## PdNi8 (I4/mmm)
HISS results
unit-cell volume (Z = 2): 225.0 Å³
volume per atom: 12.50 Å³